{"compound": "orthorhombic YbNiGa2", "space_group": "Cmcm, orthorhombic", "method": "DFT-r2SCAN", "n(Yb 5d) per atom summed over filled states": 2.0, "occupied Yb 5d band centre relative to E_F [eV]": -3.50, "n(Yb 4f) per atom summed over filled states": 13.7, "occupied Yb 4f band centre relative to E_F [eV]": -0.29, "n(Ni 3d) per atom summed over filled states": 8.9, "occupied Ni 3d band centre relative to E_F [eV]": -2.00}
{"compound": "monoclinic KNbS3", "space_group": "P2_1/m, monoclinic", "method": "r2SCAN+rVV10", "energy above the hull (EAH) [meV atom⁻¹]": 33, "cohesive energy per atom [eV per atom]": 4.65, "density ρ [g/cm³]": 2.96}
{"compound": "rhombohedral PtSe", "space_group": "R-3m, rhombohedral", "method": "r2SCAN+rVV10", "n(Pt 5d) per atom summed over filled states": 8.7, "occupied Pt 5d band centre relative to E_F [eV]": -3.43, "n(Se 4p) per atom summed over filled states": 4.2, "occupied Se 4p band centre relative to E_F [eV]": -3.95}
{"compound": "orthorhombic CsInSe", "space_group": "Cmcm, orthorhombic", "method": "DFT-r2SCAN", "heat of formation [eV per atom]": -0.97}
{"compound": "monoclinic Li2Al2TiSi3O12", "space_group": "P2_1, monoclinic", "method": "DFT-r2SCAN", "density ρ [g/cm³]": 3.03, "energy relative to competing phases [meV atom⁻¹]": 40, "cohesive energy per atom [eV per atom]": 6.20}
{"compound": "orthorhombic Mg2PdCuGe2", "space_group": "Ibam, orthorhombic", "method": "DFT-r2SCAN", "L* value": 76, "redness (a*)": 9, "colour coordinate b*": 26, "colour coordinate C* (CIELAB)": 28}
{"compound": "orthorhombic Sc2Ir5B4", "space_group": "Fmmm, orthorhombic", "method": "DFT-r2SCAN", "optical dielectric constant (real part, 633 nm)": 13, "ε_2 at 633 nm": 25}
{"compound": "Sr2Ir2AlSi", "space_group": "P4mm", "system": "-4.5% biaxial strain in the (001) plane, other dimensions held", "method": "DFT-HSE06", "softest optical mode frequency at q = 0 (negative if unstable) [cm^-1]": 110.7}